DFT results

crystal	symmetry	method	result
Ba5Bi3O11	Amm2	r²SCAN	DOS at E_F with SOC 0.02 per eV per atom
Rh3CaSb2	C2/m	r²SCAN	DOS at E_F with SOC 0.46 per eV per atom
LiPtIn2	Fm-3m	r²SCAN	DOS at E_F with SOC 0.23 per eV per atom
SnMnCo2	P4/mmm	r²SCAN	DOS at E_F with SOC 0.61 per eV per atom
VPtGa	P21/m	r²SCAN	DOS at E_F with SOC 0.45 per eV per atom
Os2NbTa3	Cmmm	r²SCAN	DOS at E_F with SOC 0.29 per eV per atom; atomization energy per atom with SOC 7.81 eV per atom
ZnAu2SrSi	I-4m2	r²SCAN	DOS at E_F with SOC 0.35 per eV per atom
PdHf4N2	Cmcm	r²SCAN	DOS at E_F with SOC 0.46 per eV per atom
BiInRh	F-43m	r²SCAN	DOS at E_F with SOC 0.41 per eV per atom
Hf2ZrAgN	P4/mmm	r²SCAN	DOS at E_F with SOC 0.44 per eV per atom
Sn2CuPt	P-3m1	r²SCAN	DOS at E_F with SOC 0.34 per eV per atom
Ru3Hf3GeSi2	P-62m	r²SCAN	DOS at E_F with SOC 0.39 per eV per atom
BiUTe	P4/nmm	r2SCAN+rVV10	DOS at E_F with SOC 0.48 per eV per atom
CaTaB4	P6/mmm	r²SCAN	DOS at E_F with SOC 0.30 per eV per atom; atomization energy per atom with SOC 6.32 eV per atom
NiHfSc2	Cmcm	r²SCAN	DOS at E_F with SOC 1.02 per eV per atom; atomization energy per atom with SOC 4.87 eV per atom
CoWSi	Pnma	r²SCAN	DOS at E_F with SOC 0.48 per eV per atom; atomization energy per atom with SOC 5.92 eV per atom